C8H6BrNO3 [P-1, #2] by r²SCAN+rVV10 → computed lowest direct bandgap 2.68 eV
Zr2Pt2AlSb [I-42d] by r2SCAN → vibrational free energy at 50 K 31 meV/atom, vibrational free energy at 100 K 28 meV/atom, vibrational free energy at 200 K 10 meV/atom, vibrational free energy at 298 K -20 meV/atom, vibrational free energy at 600 K -152 meV/atom, vibrational free energy at 1000 K -386 meV/atom
RuNiCuAl [P4mm, #99] by r²SCAN+rVV10 → N(E) within ~0.2 eV of EF 0.922 states/eV per atom, average band velocity magnitude at EF 3.079 10⁵ m/s
Ga2SbSe4 [P4/nnc], interstitial H by r²SCAN+rVV10 with HSE06 band edges → ZPL position for electron capture by a center of charge +1 1.41 eV, lattice relaxation energy for electron capture by the +1 charge state 1.21 eV
Ti6AgAu [Pm-3, #200] by r2SCAN → formation energy -0.2 eV atom⁻¹
YAuSnTe3 [Cmcm] by r²SCAN+rVV10 → formation energy -0.7 eV atom⁻¹
Y2AsBi [P4/nmm] by HISS → softest optical mode frequency at q = 0 (negative if unstable) -48.40 1/cm
lithium manganese(II) phosphate [Pnma, #62] by HSE06 (remark: in its own antiferromagnetic order) → net magnetization 0.0 μ_B/atom
MnZrCl6 [R-3, #148] by r²SCAN+U+rVV10 shifted to the HSE06 gap → optical absorption edge at 1 μm⁻¹ (direct transitions only) 4.02 eV, computed excess of the optical onset over the energy gap 0.03 eV, optical absorption edge at 10 μm⁻¹ (direct transitions only) 4.22 eV, direct absorption coefficient at 589 nm 0.00 per μm, ideal solar cell efficiency for a 0.5 μm thick absorber with direct absorption only 0.0 %
CoRh [P4/mmm, #123] by r2SCAN → modulus of rigidity 95.1 GPa, tensile modulus 250 GPa, Poisson coefficient 0.31, mass per unit volume 10.5 g cm⁻³, bulk modulus B 224 GPa, universal anisotropy index A^U 1.7
Ta3Ir [Pm-3n] by r2SCAN → ωp 3.86 eV, RMS Fermi velocity 5.89 ×10⁵ m/s, product of resistivity and mean free path 19.7 ×10⁻¹⁶ Ω m²
BaRhIr2Ga4 [R-3m, #166] by r2SCAN → Ga 4s PDOS per atom integrated over occupied states 1.1, occupied Ga 4s band centre relative to EF -6.90 eV, Ga 4p PDOS per atom integrated over occupied states 2.2, occupied Ga 4p band centre relative to EF -3.70 eV